{"compound": "Fe2PtPdSiGe", "space_group": "P4mm, No. 99", "system": "2/2 superlattice", "method": "rSCAN", "remark": "doubtful: it includes the strain energy of another functional's geometry", "formation energy [eV atom⁻¹]": -0.26}
{"compound": "LaCePt8", "space_group": "P4/mmm", "system": "1 + 1 superlattice", "method": "SevenNet-l3i5 (machine-learned potential)", "formation energy [eV atom⁻¹]": -0.67}
{"compound": "SrMoSiO6", "space_group": "P1", "method": "r2SCAN meta-GGA", "formation energy [eV atom⁻¹]": -2.81}
{"compound": "Ruddlesden-Popper Ba2PbO4", "space_group": "I4/mmm, No. 139", "method": "r2SCAN+rVV10", "formation energy [eV atom⁻¹]": -2.29}